Mn2Fe3Ni3 in P-4m2, No. 115, start: PBEsol | G₀W₀@PBEsol | excited-electron lifetime at 2 eV from one-shot GW on top of PBEsol: 2.9 fs | electron inelastic mean free path at 2 eV (G0W0 on top of PBEsol): 0.7 nm | inelastic lifetime τ of 2 eV holes from PBEsol-based G0W0: 2.8 fs | hole λ_inel (2 eV, G₀W₀ on PBEsol): 0.4 nm | electron inelastic mean free path at 5 eV (G0W0 on top of PBEsol): 1.0 nm | PBEsol-based G₀W₀ electron inelastic mean free path ratio (majority over minority spin) at 2 eV: 40.1
Mn3Ni2Cu in P-3m1 | G₀W₀@PBEsol | excited-electron lifetime at 2 eV from one-shot GW on top of PBEsol: 2.8 fs | electron inelastic mean free path at 2 eV (G0W0 on top of PBEsol): 1.0 nm | electron inelastic mean free path at 5 eV (G0W0 on top of PBEsol): 0.9 nm | inelastic lifetime τ of 2 eV holes from PBEsol-based G0W0: 3.8 fs | hole λ_inel (2 eV, G₀W₀ on PBEsol): 0.4 nm | PBEsol-based G₀W₀ electron inelastic mean free path ratio (majority over minority spin) at 2 eV: 19.8